First-principles data

r2SCAN predicts that Na2CeUS4 in P2/m has a Ce magnetic moment of 1.05 Bohr magnetons and a U magnetic moment of 2.55 Bohr magnetons.

r2SCAN+rVV10 gives VAsTe4 in No. 12 a V magnetic moment of 1.70 Bohr magnetons and an As magnetic moment of 0.05 Bohr magnetons.

r2SCAN+U+rVV10 predicts that KBaVCl6 in P-31c has a V magnetic moment of 1.76 Bohr magnetons.

r2SCAN gives Fe2Pd7Pt2 in No. 2 a Fe magnetic moment of 3.53 Bohr magnetons and a Pt magnetic moment of 0.42 Bohr magnetons.

r2SCAN predicts that HfTiP in Pnma has a Ti magnetic moment of 0.13 Bohr magnetons.

r2SCAN gives SrMoMnP2 in No. 119 a Sr magnetic moment of -0.03 Bohr magnetons, a Mn magnetic moment of 3.20 Bohr magnetons and a P magnetic moment of -0.04 Bohr magnetons.

r2SCAN gives Y4RhIr3 in No. 123 a Rh magnetic moment of -0.07 Bohr magnetons.

r2SCAN+U predicts that MnGaAm2O6 in No. 14 has a Mn magnetic moment of -3.30 Bohr magnetons and an Am magnetic moment of 5.41 Bohr magnetons.

r2SCAN predicts that CrMnBeAl in F-43m has a Cr magnetic moment of 2.56 Bohr magnetons, a Mn magnetic moment of -2.76 Bohr magnetons, a Be magnetic moment of 0.07 Bohr magnetons and an Al magnetic moment of -0.05 Bohr magnetons.

r2SCAN predicts that V12FeGe3 in Pmmm has a Fe magnetic moment of -1.67 Bohr magnetons.

r2SCAN+U gives Rb3Ca2PuO6 in C2/m a Pu magnetic moment of 2.82 Bohr magnetons.

r2SCAN predicts that FeNi5Ir6 in No. 71 has a Fe magnetic moment of 3.06 Bohr magnetons.

r2SCAN predicts that Ta3Fe8Pt in No. 160 has a Pt magnetic moment of 0.21 Bohr magnetons.

r2SCAN+rVV10 predicts that ordered CrSeI0.5Br0.5 in No. 25 has an I magnetic moment of -0.03 Bohr magnetons.

r2SCAN gives Zr4FePt in I422 a Zr magnetic moment of -0.05 Bohr magnetons, a Fe magnetic moment of 2.56 Bohr magnetons and a Pt magnetic moment of 0.08 Bohr magnetons.

r2SCAN gives inverse Heusler Mn2NiGa in F-43m a Ni magnetic moment of 0.14 Bohr magnetons.

r2SCAN+U gives Na2LiVF6 in P21/c a V magnetic moment of 1.53 Bohr magnetons.

r2SCAN predicts that La2ZrFe9 in No. 166 has a La magnetic moment of -0.38 Bohr magnetons and a Zr magnetic moment of -0.75 Bohr magnetons.

r2SCAN+rVV10 predicts that K3U2PuS6 in No. 12 has a U magnetic moment of 2.50 Bohr magnetons and a Pu magnetic moment of 4.91 Bohr magnetons.

r2SCAN gives Eu2Sn in No. 194 a Sn magnetic moment of -0.18 Bohr magnetons.

r2SCAN+U gives Ca5FeSi6O18 in P-1 a Fe magnetic moment of 3.51 Bohr magnetons.

r2SCAN+rVV10 gives Ba3Ca2Bi3 in No. 193 a Ba magnetic moment of 0.07 Bohr magnetons.

r2SCAN gives V2Ni3Rh4 in No. 12 a V magnetic moment of -0.40 Bohr magnetons.

r2SCAN+rVV10 gives BaSrAuAl in No. 160 a Ba magnetic moment of 0.06 Bohr magnetons, an Au magnetic moment of 0.04 Bohr magnetons and an Al magnetic moment of 0.06 Bohr magnetons.